{"formula": "PoTe3Cl4", "sg": "Cm", "xc": "rev-vdW-DF2", "remark": "doubtful: it includes the strain energy of another functional's geometry", "ΔHf [eV per atom]": -0.5}
{"formula": "rhombohedral Ag2InSnSb2", "sg": "R3m", "case": "-1.5% uniaxial deformation along [0001]", "xc": "DFT (PBEsol)", "electronic DOS in a window of about ±0.2 eV centered on the Fermi energy [states/eV per atom]": 0.404, "strain energy per atom [meV per atom]": 0.089, "tension-positive uniaxial stress [GPa]": -0.172}
{"formula": "hexagonal CsV3O6(SeO3)2(10-10) slab", "sg": "P6_3", "case": "2 O termination above O", "xc": "DFT (r2SCAN)", "surface energy per unit area [J/m2]": 0.5}
{"formula": "trigonal CrNiAs2", "sg": "P-3m1", "xc": "DFT (r2SCAN)", "shear modulus of elasticity [GPa]": 58, "elastic modulus [GPa]": 148}